Calculated properties

- ScAlO3 (scandium orthoaluminate) (space group R-3, #148): DFT-r2SCAN average phonon frequency of the Sc atoms 299 cm^-1, average phonon frequency of the Al atoms 401 cm^-1, average phonon frequency of the O atoms 473 cm^-1
- zirconium tin fluoride ZrSnF6 (space group P2/c, #13): r2SCAN+rVV10 average phonon frequency of the Zr atoms 245 cm^-1, average phonon frequency of the Sn atoms 113 cm^-1, average phonon frequency of the F atoms 286 cm^-1
- Tl2Sc2TeS6 (space group C2/m): r2SCAN+rVV10 average phonon frequency of the Tl atoms 42 cm^-1, average phonon frequency of the Sc atoms 204 cm^-1, average phonon frequency of the Te atoms 120 cm^-1, average phonon frequency of the S atoms 215 cm^-1
- barium copper oxide Ba2CuO4 (space group I4/mmm, #139): DFT-r2SCAN mean phonon frequency 248 cm^-1, Debye temperature θD from the average phonon frequency 475 K, max. phononic bandgap width 0 cm^-1, zero-point energy correction 46.1 meV/atom, specific heat capacity at constant volume cV (T = 298 K) 0.379 J/g·K